| Formula | Symmetry | Functional | Computed E_gap [eV] |
|---|---|---|---|
| Au2SrBaSi4P6 | Pm | HSE06 hybrid DFT | 1.3 |
| TiYSbO6 | P312 | HSE06 hybrid DFT | 4.7 |
| U2RhKS4 | Cmcm | HSE06 hybrid DFT | 0.0 |
| SnLiCsBr4Cl2 | C2 | DD-RSH-CAM | 5.3 |